Simulation summary

lead hafnate (space group R3c)
functional: GGA-PBEsol
volume of the conventional unit cell (hexagonal axes, Z = 6): 420.7 Å³
volume per atom: 14.02 Å³

LuNO$_4$ (space group I-4)
functional: r2SCANh
volume of the conventional unit cell (Z = 8): 856.8 Å³

gold (space group C2/m)
functional: r²SCAN
volume of the conventional unit cell (6 atoms): 105.3 Å³

MgZn3O4 (space group Pm)
functional: WC
volume of the conventional unit cell: 95.49 Å³
number of formula units Z: 1

Cr2NiB2 (space group Immm)
functional: r²SCAN
volume of the conventional unit cell: 90.80 Å³
number of atoms in the cell: 10

ScGe2TaO8 (space group I-4m2)
functional: vdW-DF2
volume of the conventional unit cell: 290.8 Å³
number of atoms in the cell: 24

Be$_2$CaMgSe$_4$ (space group I-4)
functional: HSE06
volume of the conventional unit cell: 360.2 Å³
number of atoms in the cell: 16

As$_6$Ba$_3$N$_8$O$_6$ (space group P-3)
functional: GGA-PBEsol
volume of the conventional unit cell (23 atoms): 338.0 Å³

RbSeTl (space group F-43m)
functional: r²SCAN
volume of the conventional unit cell (Z = 4): 473.9 Å³

ThSc2Mg (space group Fm-3m)
functional: r²SCAN
volume of the conventional unit cell: 419.7 Å³
number of formula units Z: 4

cobalt monoboride (space group Cmcm)
functional: TM
volume of the conventional unit cell (Z = 4): 60.82 Å³

Cu$_2$Pd$_3$ (space group R-3m)
functional: SevenNet-l3i5 (machine-learned potential)
volume of the conventional unit cell (hexagonal axes, Z = 3): 212.4 Å³
volume per atom: 14.16 Å³

NTiZr (space group Cmmm)
functional: GGA-PBE
volume of the conventional unit cell (12 atoms): 171.4 Å³

AsSbSr$_3$ (space group Pmmn)
functional: r²SCAN
volume of the conventional unit cell: 356.8 Å³
number of formula units Z: 2
volume per atom: 35.68 Å³

Hf$_4$W (space group I4/m)
functional: PET-OMat-S (machine-learned potential)
volume of the conventional unit cell (Z = 2): 211.1 Å³
volume per atom: 21.11 Å³

indium phosphide (space group P4$_2$/mnm)
functional: BLYP
volume of the conventional unit cell: 236.1 Å³
number of atoms in the cell: 8
volume per atom: 29.51 Å³